DFT results

[DFT-PBEsol] YAsO3 (R3m): volume of the unit cell (hexagonal axes, 15 atoms) = 257.4 Å³
[DFT-PBE] fluorite-type stannic oxide: volume of the unit cell = 136.6 Å³, number of formula units Z = 4
[hybrid DFT (HSE06)] Al3Cu2 (P-3m1): volume of the unit cell = 74.00 Å³, number of formula units Z = 1
[PET-OMAD-S (machine-learned potential)] InAgSSe (Cc): volume of the unit cell = 407.7 Å³, number of formula units Z = 4
[DFT (r2SCAN)] NbTiO4 (I-4m2): volume of the unit cell (12 atoms) = 148.5 Å³
[DFT-PBE] AgMgCaN (F-43m): volume of the unit cell = 283.0 Å³, number of atoms in the cell = 16
[r2SCAN-L] zinc arsenide (Zn3As2) (P42/nmc): volume of the unit cell = 823.2 Å³, number of atoms in the cell = 40, volume per atom = 20.58 Å³
[PET-OMat-S (machine-learned potential)] Bi2YLa3Sb2 (Cmmm): volume of the unit cell (Z = 2) = 556.1 Å³
[SevenNet-0 (machine-learned potential)] Mo3B2 (P4/mbm): volume of the unit cell (Z = 2) = 115.6 Å³
[hybrid DFT (HSE06)] Sr4AsSbBr2 (P2/m): volume of the unit cell (Z = 1) = 283.5 Å³, volume per atom = 35.44 Å³
[DFT (LDA)] zinc blende ZnO: volume of the unit cell (8 atoms) = 92.02 Å³
[r2SCAN+rVV10] LuCuTe2 (P3m1): volume of the unit cell (4 atoms) = 108.1 Å³, volume per atom = 27.03 Å³
[DFT (r2SCAN)] ZrScB2 (R3m): volume of the unit cell (hexagonal axes) = 166.1 Å³, number of atoms in the cell = 12, volume per atom = 13.84 Å³
[CHGNet 0.3.0 (machine-learned potential)] antiperovskite MgCCo3: volume of the unit cell (5 atoms) = 53.83 Å³
[hybrid DFT (HSE06)] AgYOSe (R-3m): volume of the unit cell (hexagonal axes, Z = 6) = 447.4 Å³
[r2SCAN+rVV10] Cu2CsI3 (Cmcm): volume of the unit cell = 820.1 Å³, number of atoms in the cell = 24
[DFT (r2SCAN)] Pt2K2Ge (P-3m1): volume of the unit cell = 170.0 Å³, number of atoms in the cell = 5
[PET-OMat-S (machine-learned potential)] Ag2CdGeSe4 (P1): volume of the unit cell (16 atoms) = 438.1 Å³
[MACE-MPA-0 (machine-learned potential)] frohbergite (iron ditelluride): volume of the unit cell = 123.5 Å³, number of atoms in the cell = 6
[r2SCAN+rVV10] Zr12P13Se11 (Pmm2): volume of the unit cell (Z = 1) = 688.0 Å³, volume per atom = 19.11 Å³
[TM] VAgCu2Te4 (P-42m): volume of the unit cell (Z = 1) = 209.1 Å³
[BEEF-vdW] Zn2SiS4 (Fd-3m): volume of the unit cell (Z = 8) = 1032 Å³, volume per atom = 18.43 Å³
[r2SCAN+D4] CuC4N3 (Pmn21): volume of the unit cell (Z = 2) = 236.2 Å³
[DFT-PBEsol] Cu4MgCd3Bi4 (P-43m): volume of the unit cell (12 atoms) = 262.3 Å³, volume per atom = 21.86 Å³